Computed values

ScPtSn (space group P-62c) by r²SCAN -> Sc-site Vzz -2.29 ×10²¹ V/m², Sc-site field-gradient asymmetry parameter 0.57, absolute value of the nuclear quadrupole coupling constant of scandium 12.2 MHz, highest-frequency Sc NQR line 2.52 MHz, Sn-site Vzz -10.1 ×10²¹ V/m², Sn-site field-gradient asymmetry parameter 0.78
Ca6PtAg (space group Amm2, No. 38) by r²SCAN+D3(BJ) -> mean density of states in a window of roughly ±0.2 eV centred on EF 0.719 states/eV per atom
I4/mmm BaO2(001) on I-42d ZnSiAs2(110), fit 2 by r²SCAN+rVV10 with HSE06 band edges -> VBO (BaO2 relative to ZnSiAs2) -0.834 eV, CBO (BaO2 relative to ZnSiAs2) 1.33 eV
Y2Co2Cu (space group Immm) by HSEsol -> magnetic moment 0.38 Bohr magnetons per atom